Simulation summary

- TeP2O6F2 (No. 147): r²SCAN+D3(BJ) lowest Γ-point phonon frequency excluding acoustic modes (imaginary reported as negative) -29.76 cm⁻¹
- Ti5Co (P63/mmc): r2SCAN mean atomic volume 15.9 A^3/atom
- SnSi2Ge3 (Pmm2), neutral Ge-on-Sn antisite (site 1 of 2), 24-atom cell, from the pure elements: r2SCAN formation enthalpy -0.28 eV
- CrMnSb2 (No. 164): r2SCAN occupation n_3d per Cr atom 5.0, chromium 3d band centre (filled states only, Fermi level at zero) -2.04 eV, occupation n_3d per Mn atom 5.5, manganese 3d band centre (filled states only, Fermi level at zero) -3.41 eV, occupation n_5s per Sb atom 1.7, antimony 5s band centre (filled states only, Fermi level at zero) -9.63 eV
- SrCaLaSbO6 (No. 7): r2SCAN elastic tensor component C46 5.8 GPa
- amorphous Hf-Sc-O-N (cation ratio Hf:Sc = 91:9, N/(N+O) = 0.07): r²SCAN+rVV10 (remark: a learned potential made the glass) κ_min (Cahill-Pohl, 300 K) 0.93 W/m·K, Cahill-Pohl lower limit to the thermal conductivity at high T 1.0 W/m·K, longitudinal wave velocity 4.81 km s⁻¹, shear-wave velocity VS 2.55 km s⁻¹
- Li4Am(BO3)2 (No. 136): r²SCAN shifted to the HSE06 gap optical absorption edge at 10 μm⁻¹ (direct transitions only) 0.53 eV, theoretical maximum power conversion efficiency of a 0.5 μm thick solar cell from direct absorption 16.3 %
- Ba3Pd9Sn2 (Immm): r2SCAN occupation n_5p per Ba atom 6.0, barium 5p band centre (filled states only, Fermi level at zero) -13.70 eV, occupation n_4d per Pd atom 9.5, palladium 4d band centre (filled states only, Fermi level at zero) -2.65 eV, occupation n_5s per Sn atom 1.5, tin 5s band centre (filled states only, Fermi level at zero) -7.79 eV
- lithium metagermanate (Li2GeO3) (No. 36), O interstitial (O_i): r²SCAN with HSE06 band edges double donor level (1+/2+) above Ev 0.36 eV, double donor level (1+/2+) below Ec 5.31 eV, donor level (0/1+) above Ev 1.19 eV, donor level (0/1+) below Ec 4.48 eV, acceptor level (1−/0) above Ev 3.23 eV, acceptor level (1−/0) below Ec 2.44 eV
- MnHPO3·H2O (No. 9): r²SCAN+U+rVV10 magnetization M 0.00 μB/atom
- Na2Cu(C5O5)2·6H2O (No. 2): HSE06 largest sphere-integrated Cu moment magnitude 0.78 μB
- CoIn (No. 191): r2SCAN g(EF) 0.53 per eV per atom
- TlAlW2O8 (No. 164): HSE06 calculated band gap Eg 6.29 eV
- wurtzite AlN (P63mc), Be on Al's site next to Mg on Al's site: r2SCAN Eb (energy cost of separating the pair) for Be_Al^× + Mg_Al^× -> (Be_Al-Mg_Al)^× 0.10 eV, Eb (energy cost of separating the pair) for Be_Al^× + Mg_Al′ -> (Be_Al-Mg_Al)′ 0.12 eV, Eb (energy cost of separating the pair) for Be_Al′ + Mg_Al′ -> (Be_Al-Mg_Al)′′ -0.55 eV
- chromium(III) sulfate (Cr2(SO4)3) (No. 148): r²SCAN+rVV10 formation energy from the elements -1.77 eV/atom; vs expt.: formation enthalpy -695.7 kcal/mol (298 K)
- Mg on AlSb(001): r²SCAN with HSE06 band edges (remark: this method failed a lab check: a barrier's change between two contacts on one III–V crystal; this method failed a lab check: a barrier's change between two nitrides or other such compounds on Si or Ge) Schottky barrier Φn 0.78 eV, Schottky barrier Φp 0.79 eV
- Rb2NpNb3O12 (No. 166): r²SCAN shifted to the HSE06 gap calculated E_onset − Eg 0.89 eV, optical absorption edge at 10 μm⁻¹ (direct transitions only) 3.84 eV, direct contribution to the absorption coefficient at 589 nm 0.00 per μm, theoretical maximum power conversion efficiency of a 0.5 μm thick solar cell from direct absorption 1.5 %
- TiS3 (P21/m): r²SCAN+rVV10 pressure coefficient of the highest-frequency mode -0.4 cm-1/GPa, γi of the highest-frequency mode -0.03, minimum of −∂ln ωi/∂ln V over modes with ωi ≥ 50 cm-1 -0.05, modulus of volume elasticity 39 GPa
- PdPt5Bi (No. 123): r2SCAN DOS at the Fermi level (SOC included) 0.88 per eV per atom
- Sr2Zn3Ga (No. 69): r2SCAN product of resistivity and electron mean free path along the least favourable axis 26.1 ×10⁻¹⁶ Ω m²
- Ni3Pt4 (No. 146): r2SCAN magnitude of ms(Ni) with SOC 0.97 μB, magnitude of ms(Pt) with SOC 0.32 μB, net spin magnetisation including spin-orbit coupling 3.95 μB per formula unit
- scandium oxysulfide (Sc2O2S) (No. 164), +1.5% biaxial strain in the (0001) plane: HSE06 calculated band gap Eg 3.30 eV
- ScCoNiSi2 (I-4m2): r2SCAN Js 0.20 T, degree of spin polarisation at the Fermi energy 21 %
- Cu2HgSiTe3Se (No. 8), conduction electrons: r²SCAN+SOC (remark: The undoped crystal's own electrons and holes change the coefficient by 10 μV/K or more up to 10¹⁸ per cm³ at 300 K, up to 10¹⁹ at 600 K and up to 10¹⁹ at 900 K, and the second set's often at heavier doping and lower temperature too. Those values hang on the gap, and on giving electrons and holes the same relaxation time. r2SCAN usually makes a gap too narrow. HSE06 gives these bands a gap of 0.59 eV) thermoelectric power (TEP) at room temperature with doping of 1e+18 per cubic centimetre -144 μV/K, thermoelectric power (TEP) at room temperature with doping of 1e+19 per cubic centimetre -107 μV/K, thermoelectric power (TEP) at room temperature with doping of 1e+20 per cubic centimetre -41 μV/K